DFT results

Co₂IPr₂Si₂ (P2₁/m)
functional: DFT-r2SCAN
remark: 4f moments left out; the magnetic order is undecided
net magnetic moment: 0.00 μB per formula unit

CuGeO₄Zn (C222₁)
functional: DFT-HSE06
remark: the magnetic order is undecided
net magnetic moment: 1.00 μB per formula unit

Sr2Fe2O5 (Fmmm)
functional: DFT-r2SCAN
net magnetic moment: 0.00 μB per formula unit

FeO₆PdSr₂ (R-3)
functional: DFT-r2SCAN
net magnetic moment: 0.00 μB per formula unit

τ-boride B₆Ni₂₁Sb₂
functional: DFT-r2SCAN
net magnetic moment: 1.46 μB per formula unit

La2Ru3Rh (R-3m)
functional: DFT-PBEsol
net magnetic moment: 0.00 μB per formula unit

TlSc2InTe3Se (R3m)
functional: DFT-r2SCAN
net magnetic moment: 0.00 μB per formula unit

YNi4P2 (P42/mnm)
functional: r²SCAN+rVV10
net magnetic moment: 0.00 μB per formula unit